[HSE06] low quartz (SiO2), interstitial H atom paired with an interstitial H atom (remark: H_i–H_i(+2) is lower with its parts further apart): E_bind (energy cost of separating the pair) for E_F at the VBM = -1.15 eV
[r2SCAN] rhombohedral NiPt2Au in No. 166: intensity reflection coefficient at 450 nm = 59 %, intensity reflection coefficient at 550 nm = 66 %, intensity reflection coefficient at 633 nm = 69 %, intensity reflection coefficient at 650 nm = 70 %
[r2SCAN] monoclinic BaZrSi2O7 in No. 14: root-mean-square displacement of Ba along one axis at 298 K = 0.091 angstrom, root-mean-square displacement of Zr along one axis at 298 K = 0.064 angstrom, root-mean-square displacement of Si along one axis at 298 K = 0.067 angstrom, root-mean-square displacement of O along one axis at 298 K = 0.092 angstrom
[r²SCAN+rVV10] triclinic C16H12CdN10O6 in No. 2: average QTAIM atomic volume of Cd = 14.5 Å^3, average QTAIM atomic volume of C = 9.1 Å^3, average QTAIM atomic volume of O = 15.5 Å^3, average QTAIM atomic volume of N = 14.7 Å^3, average QTAIM atomic volume of H = 5.9 Å^3
[r²SCAN+rVV10] monoclinic Cs2MgNp2S6 in No. 12, neptunium-237 Mössbauer spectra: isomer shift (IS) at the Np site relative to NpAl2 = -4 mm/s
[r²SCAN+rVV10] rhombohedral LaAgPoS in No. 166: m_e* in the ab plane = 0.77 m_0, electron effective mass along the c axis = 1.3 m_0
[r2SCAN] Sc2Mn3Rh in P63/mmc: d ln M/d ln V = 0.98, bulk modulus = 91.1 GPa
[r²SCAN+U] Ni15O16 in R-3m: cell volume per atom = 9.3 Å^3/atom
[r2SCAN] tetragonal HfNb2Al4 in No. 139: Hf 5d electron count per atom (filled states) = 3.0, normalized first moment of the occupied Hf 5d projected density of states about E_F = -1.94 eV, Nb 4d electron count per atom (filled states) = 4.5, normalized first moment of the occupied Nb 4d projected density of states about E_F = -2.23 eV, Al 3p electron count per atom (filled states) = 2.2, normalized first moment of the occupied Al 3p projected density of states about E_F = -3.17 eV
[derived from VASP (r²SCAN) and from the RPA on formation and cohesion (on r²SCAN's orbitals)] CrB-type HfAl in No. 63: absolute difference between the RPA and DFT formation energies = 0.066 eV/atom
[r²SCAN with HSE06 band edges] Mg4ZnO5 in C2/m, interstitial O, in the growth that favours it most: formation energy (charge 0, Fermi level at VBM) = 3.58 eV, formation energy (charge -1, Fermi level at VBM) = 7.94 eV, formation energy (charge -2, Fermi level at VBM) = 12.12 eV
[r2SCAN] orthorhombic NbW3 in No. 71, under an applied pressure of 6 GPa: lowest q = 0 optical phonon frequency ν_opt (minus sign if imaginary) = 158.5 cm^-1
[LDA] cubic MgCd3Te4 in No. 215: CBM effective mass = 0.09 m_0
[r²SCAN+U] monoclinic Mg2CrO4 in No. 15: ratio of bulk modulus to shear modulus = 2.14, longitudinal speed of sound = 8.41 km/s, transverse sound velocity = 4.52 km/s, Debye-averaged speed of sound = 5.04 km/s, θ_Debye = 689 K, κ_min = 2.0 W/m·K
[r²SCAN+rVV10 shifted to the HSE06 gap] orthorhombic Rb2AuSbS4 in No. 57: long-wavelength limit of the optical refractive index n_∞ = 2.15, optical dielectric constant = 4.61, RI at 589 nm = 2.29, double refraction at long wavelengths = 0.182, refractive-index anisotropy at 589 nm = 0.233, direct optical absorption onset E_onset at 1 μm⁻¹ = 2.52 eV
[r2SCAN] monoclinic Pd6Au3Te in No. 11: average partial charge on palladium by Bader partitioning = -0.01 e, average partial charge on gold by Bader partitioning = -0.12 e, average partial charge on tellurium by Bader partitioning = 0.41 e